Calculations on Ti<sub>2</sub>CoB<sub>2</sub> [No. 65] with r2SCAN+SOC yield an orbital moment of Ti for a-axis magnetisation of -0.007 Bohr magnetons, an orbital moment of Co for a-axis magnetisation of 0.045 Bohr magnetons, a m<sub>orb</sub>(Ti) for M ∥ b of -0.005 Bohr magnetons and a m<sub>orb</sub>(Co) for M ∥ b of 0.046 Bohr magnetons. Calculations on KAlAs<sub>2</sub>O<sub>7</sub> [No. 2] with HSE06 yield a theoretical band-gap energy of 5.45 eV. With r2SCAN, we obtain for PdPt<sub>2</sub>Cu [No. 123] a theoretical band-gap energy (incl. SOC) of 0.00 eV. With r2SCAN, we obtain for PtZn<sub>2</sub> [No. 63] (remark: metallic, and in good metals electrons carry most of the heat) a ratio of bulk to shear moduli (K/G) of 2.86, a longitudinal acoustic velocity of 4.34 km/s, a shear wave velocity of 2.12 km/s, a v<sub>m</sub> of 2.38 km/s, a T<sub>Debye</sub> of 293 K and an amorphous limit of the lattice thermal conductivity of 0.82 W/mK. Calculations on Mn<sub>2</sub>AuSe<sub>4</sub> [No. 12] with r2SCAN+SOC yield a MAE density of 0.90 MJ/m³, an anisotropy energy E<sub>ani</sub> of 0.48 meV per magnetic atom, a magnetocrystalline anisotropy field μ₀H_A of 4.7 T, a hardness parameter κ of 2.21, an upper limit of the energy product of 46 kJ/m³ and a spin magnetization μ₀M of 0.48 T. Calculations on ScSnNbO<sub>6</sub> [No. 102] with r2SCAN yield a m<sub>e</sub>* of 1.20 m0. Calculations on Sc<sub>4</sub>RhPt<sub>2</sub> [No. 166] with r2SCAN yield a real permittivity ε′ at 633 nm of -3.3 and an optical dielectric constant (imaginary part, 633 nm) of 14. Calculations on CaF<sub>2</sub> [No. 189] with r2SCAN yield an elastic stiffness C11 of 165 GPa, an elastic stiffness C12 of 85.9 GPa, an elastic stiffness C13 of 57.4 GPa, an elastic stiffness C33 of 157 GPa and an elastic stiffness C44 of 51.7 GPa. With r2SCAN with HSE06 band edges, we obtain for lithium substituting for zinc in Zn<sub>3</sub>TeS<sub>2</sub> [No. 9] (site 4a at 0.04 0.24 0.5) (remark: further charges may be stable) a number of unpaired electrons in the 0 charge state of 1 and a number of unpaired electrons in the -1 charge state of 0.00. With HSE06, we obtain for LiRb2SbCl6 [Fm-3m] a theoretical band-gap energy of 3.72 eV. Calculations on Ba2Mg3F10 [C2/m] with r2SCAN yield an rms displacement of F along the a axis at 298 K of 0.106 Å, an RMS atomic displacement (F, b axis, 298 K) of 0.113 Å and a root-mean-square displacement of fluorine along the c axis at 298 K of 0.112 Å. With r2SCAN, we obtain for HfRuIn5 [P4/mmm] a reflectance at 450 nm of 51 %, a reflectance at 550 nm of 47 %, a reflectance at 633 nm of 47 % and a reflectance at 650 nm of 48 %. Calculations on Fe<sub>5</sub>B<sub>12</sub>N<sub>12</sub>Se<sub>2</sub>S<sub>3</sub> [No. 1] with r2SCAN yield a magnetization M of 0.00 μB per atom. Calculations on Y<sub>3</sub>VO<sub>6</sub> [No. 36] with r2SCAN+U yield an elastic stiffness C11 of 240 GPa, an elastic stiffness C12 of 93.7 GPa, an elastic stiffness C13 of 67.0 GPa, an elastic stiffness C22 of 266 GPa, an elastic stiffness C23 of 49.0 GPa and an elastic stiffness C33 of 253 GPa. Calculations on PbB<sub>2</sub>S<sub>4</sub> [No. 66] with r2SCAN shifted to the HSE06 gap+SOC yield a refractive index n (λ → ∞) of 2.65, a high-frequency relative permittivity of 7.02, a refractive index n (λ = 589 nm) of 2.90, a Δn (long-wavelength limit) of 0.099, a Δn at 589 nm of 0.182 and an absorption threshold for vertical transitions at α = 1 μm⁻¹ of 2.79 eV. With r2SCAN, we obtain for MgCo<sub>2</sub>S<sub>4</sub> [No. 227] a theoretical lowest direct bandgap of 1.31 eV.